PET-MAD-S 1.6 (machine-learned potential) run on CdZn3S2Te2 (P4/mmm) finished: unit-cell volume = 170.9 Å³, number of atoms in the cell = 8, volume per atom = 21.37 Å³
r²SCAN run on Ca2Al2Sn2O9 (Pbcn) finished: unit-cell volume = 738.0 Å³, number of formula units Z = 4
GGA-PBEsol run on ZnPdMgCa2 (Imm2) finished: unit-cell volume (10 atoms) = 232.6 Å³, volume per atom = 23.26 Å³
r²SCAN+U run on AgTaO3 (R-3c) finished: unit-cell volume (hexagonal axes) = 363.3 Å³, number of atoms in the cell = 30
optB86b-vdW run on ZrSiS (P4/nmm) finished: unit-cell volume (6 atoms) = 101.7 Å³
r²SCAN run on perovskite potassium nickel trifluoride (Pm-3m) finished: unit-cell volume = 63.70 Å³, number of atoms in the cell = 5, volume per atom = 12.74 Å³
PW91 run on zinc-blende Sn0.5Ge0.5 finished: unit-cell volume (8 atoms) = 241.2 Å³
r²SCAN+rVV10 run on TlGe3SbTe5 (R3m) finished: unit-cell volume (hexagonal axes, 30 atoms) = 879.9 Å³, volume per atom = 29.33 Å³
GGA-PBEsol run on Ba2ZrTiO6 (Fm-3m) finished: unit-cell volume = 539.8 Å³, number of formula units Z = 4
GGA-PBEsol run on GaAgSc (Imm2) finished: unit-cell volume = 216.0 Å³, number of formula units Z = 4
r²SCAN run on WHf3N6 (Ia-3) finished: unit-cell volume = 975.2 Å³, number of formula units Z = 8, volume per atom = 12.19 Å³
r²SCAN run on HfCsAsSe (P21/m) finished: unit-cell volume = 231.0 Å³, number of atoms in the cell = 8
r²SCAN run on AuPtSc2 (P4/mmm) finished: unit-cell volume (4 atoms) = 74.04 Å³, volume per atom = 18.51 Å³
GGA-PBE run on ZrZnCu2S4 (I-4) finished: unit-cell volume = 324.9 Å³, number of atoms in the cell = 16
r²SCAN+rVV10 run on Ag3IrSr4 (R-3m) finished: unit-cell volume (hexagonal axes) = 644.7 Å³, number of formula units Z = 3
r²SCAN run on Tc4CH (Cmcm) finished: unit-cell volume = 266.2 Å³, number of atoms in the cell = 24
PBE+D3(BJ) run on AlGaAsSb (P3m1) finished: unit-cell volume = 102.8 Å³, number of formula units Z = 1
r²SCAN run on In3Ca (Pm-3m) finished: unit-cell volume (4 atoms) = 103.0 Å³
r²SCAN+U run on Mn2TaO6 (Cmmm) finished: unit-cell volume = 379.1 Å³, number of formula units Z = 4, volume per atom = 10.53 Å³
AM05 run on Ti4C3N (R-3m) finished: unit-cell volume (hexagonal axes, 24 atoms) = 233.3 Å³
B3LYP run on B2 TiOs (Pm-3m) finished: unit-cell volume = 29.94 Å³, number of atoms in the cell = 2, volume per atom = 14.97 Å³
GGA-PBEsol run on Al2CuRhFe2Ti2 (P-4m2) finished: unit-cell volume = 101.5 Å³, number of formula units Z = 1, volume per atom = 12.69 Å³
HSE run on Sn6InCu (R-3) finished: unit-cell volume (hexagonal axes, 24 atoms) = 620.4 Å³
GGA-PBEsol run on Zn2Pt4Sc2PrLa (C222) finished: unit-cell volume (20 atoms) = 400.1 Å³
LDA run on CuAuInAlTe4 (I-4) finished: unit-cell volume = 461.5 Å³, number of atoms in the cell = 16, volume per atom = 28.84 Å³
MS0 run on VTa2 (P4/nmm) finished: unit-cell volume (Z = 2) = 97.19 Å³
SevenNet-l3i5 (machine-learned potential) run on Sr2HfO3F2 (P4/nmm) finished: unit-cell volume = 254.4 Å³, number of atoms in the cell = 16
GGA-PBEsol run on Sn2CdPbS4 (Imma) finished: unit-cell volume (Z = 4) = 740.4 Å³
r²SCAN+U+rVV10 run on Cr3TeI7 (P3m1) finished: unit-cell volume = 359.3 Å³, number of formula units Z = 1, volume per atom = 32.66 Å³
r²SCAN run on Hf2MoSn (P4/mmm) finished: unit-cell volume = 79.08 Å³, number of formula units Z = 1, volume per atom = 19.77 Å³
r²SCAN run on Y3Ga5O12 (Ia-3d) finished: unit-cell volume = 1859 Å³, number of atoms in the cell = 160
PET-OMat-S (machine-learned potential) run on awaruite (Ni3Fe) finished: unit-cell volume = 44.03 Å³, number of atoms in the cell = 4